First-principles data

| crystal | symmetry | functional | minimum optical phonon frequency ω_min at the Γ point (imaginary modes negative) [cm^-1] |
|---|---|---|---|
| CaZnAl2 | #166 | PBEsol | 61.98 |